At the r2SCAN level, tetragonal Sr2Zn3Al4Ge (P-4m2, #115) shows a real part ε1 of the complex permittivity for 633 nm light of -1.2 and an imaginary part of the relative permittivity at 633 nm of 26. At the r2SCAN+rVV10 level, tetragonal Sr2CaSnO (P4/mmm, #123) shows a real part ε1 of the complex permittivity for 633 nm light of 8.7 and an imaginary part of the relative permittivity at 633 nm of 8.4. At the r2SCAN level, orthorhombic Cu7Ag (Fmmm, #69) shows a real part ε1 of the complex permittivity for 633 nm light of -10 and an imaginary part of the relative permittivity at 633 nm of 7.7. At the r2SCAN level, Y3Au2Ga9 (Immm) shows a real part ε1 of the complex permittivity for 633 nm light of 3.0 and an imaginary part of the relative permittivity at 633 nm of 31. At the r2SCAN level, monoclinic MgAuZn11 (C2/m, #12) shows a real part ε1 of the complex permittivity for 633 nm light of -27 and an imaginary part of the relative permittivity at 633 nm of 32. According to r2SCAN, Sr2IrZn3Ge4 (P-4m2) has a real part ε1 of the complex permittivity for 633 nm light of -3.5 and an imaginary part of the relative permittivity at 633 nm of 8.7. According to r2SCAN, orthorhombic TaW2MnB4 (Pmm2, #25) has a real part ε1 of the complex permittivity for 633 nm light of 1.1 and an imaginary part of the relative permittivity at 633 nm of 22. According to r2SCAN, YCu12 (I4/mmm) has a real part ε1 of the complex permittivity for 633 nm light of -10 and an imaginary part of the relative permittivity at 633 nm of 11. At the r2SCAN+rVV10 level, tetragonal Ba2Pd3ZnSb4 (P-4m2, #115) shows a real part ε1 of the complex permittivity for 633 nm light of -0.12 and an imaginary part of the relative permittivity at 633 nm of 8.2. At the r2SCAN level, orthorhombic Sr3GaAlSn2 (Imm2, #44) shows a real part ε1 of the complex permittivity for 633 nm light of 11 and an imaginary part of the relative permittivity at 633 nm of 16. According to r2SCAN, hexagonal La3Ni2Ga3 (P-62m, #189) has a real part ε1 of the complex permittivity for 633 nm light of -10 and an imaginary part of the relative permittivity at 633 nm of 18. According to r2SCAN, rhombohedral SrCa2Ag2Ge2 (R-3m, #166) has a real part ε1 of the complex permittivity for 633 nm light of 22 and an imaginary part of the relative permittivity at 633 nm of 13. According to r2SCAN, Ba3Hg10In (Immm) has a real part ε1 of the complex permittivity for 633 nm light of -9.5 and an imaginary part of the relative permittivity at 633 nm of 18. At the r2SCAN+rVV10 level, La4NiBi2 (I4/mmm) shows a real part ε1 of the complex permittivity for 633 nm light of 8.4 and an imaginary part of the relative permittivity at 633 nm of 13. According to r2SCAN, CsCl-type CoSi (Pm-3m, #221) has a real part ε1 of the complex permittivity for 633 nm light of 3.9 and an imaginary part of the relative permittivity at 633 nm of 18. According to r2SCAN, tetragonal ScCo2RhB (P4/mmm, #123) has a real part ε1 of the complex permittivity for 633 nm light of 0.00 and an imaginary part of the relative permittivity at 633 nm of 26. According to r2SCAN+rVV10, Y5Te3 (P63/mcm) has a real part ε1 of the complex permittivity for 633 nm light of -3.9 and an imaginary part of the relative permittivity at 633 nm of 12. According to r2SCAN, monoclinic Ti2TaNb8 (C2/m, #12) has a real part ε1 of the complex permittivity for 633 nm light of -5.7 and an imaginary part of the relative permittivity at 633 nm of 15. At the r2SCAN level, hexagonal Y3PdCd3Ge2 (P-62m, #189) shows a real part ε1 of the complex permittivity for 633 nm light of 5.9 and an imaginary part of the relative permittivity at 633 nm of 18. According to r2SCAN, LaRh2Ga (Pmmn) has a real part ε1 of the complex permittivity for 633 nm light of -0.35 and an imaginary part of the relative permittivity at 633 nm of 26. At the r2SCAN level, tetragonal ScMnPt2 (I4/mmm, #139) shows a real part ε1 of the complex permittivity for 633 nm light of -4.5 and an imaginary part of the relative permittivity at 633 nm of 18. At the r2SCAN level, tetragonal LaIr2B2N (I4/mmm, #139) shows a real part ε1 of the complex permittivity for 633 nm light of 10 and an imaginary part of the relative permittivity at 633 nm of 13. At the r2SCAN level, orthorhombic ScHf2Ni4Ge4 (Immm, #71) shows a real part ε1 of the complex permittivity for 633 nm light of 5.6 and an imaginary part of the relative permittivity at 633 nm of 20. At the r2SCAN level, Ca2Zn4InGe3 (P-4m2) shows a real part ε1 of the complex permittivity for 633 nm light of 7.2 and an imaginary part of the relative permittivity at 633 nm of 21. According to r2SCAN, orthorhombic Ca3Rh (Pnma, #62) has a real part ε1 of the complex permittivity for 633 nm light of -4.2 and an imaginary part of the relative permittivity at 633 nm of 12. At the r2SCAN level, tetragonal Zr3Ir2Zn (P4/mmm, #123) shows a real part ε1 of the complex permittivity for 633 nm light of -5.2 and an imaginary part of the relative permittivity at 633 nm of 21. According to r2SCAN, monoclinic Ca2AuAl (P2_1/m, #11) has a real part ε1 of the complex permittivity for 633 nm light of -8.9 and an imaginary part of the relative permittivity at 633 nm of 8.6. According to r2SCAN, tetragonal La2Cu4ZnSi3 (P-4m2, #115) has a real part ε1 of the complex permittivity for 633 nm light of 0.73 and an imaginary part of the relative permittivity at 633 nm of 14. According to r2SCAN, cubic ScMgCuAg (F-43m, #216) has a real part ε1 of the complex permittivity for 633 nm light of -4.5 and an imaginary part of the relative permittivity at 633 nm of 6.9. According to r2SCAN, Ca3Pt4Ga2 (C2/m) has a real part ε1 of the complex permittivity for 633 nm light of -5.1 and an imaginary part of the relative permittivity at 633 nm of 9.4. At the r2SCAN level, Ni2PtGa (P4/mmm) shows a real part ε1 of the complex permittivity for 633 nm light of -10 and an imaginary part of the relative permittivity at 633 nm of 32. At the r2SCAN level, Ti5W (P-62m) shows a real part ε1 of the complex permittivity for 633 nm light of -5.4 and an imaginary part of the relative permittivity at 633 nm of 28.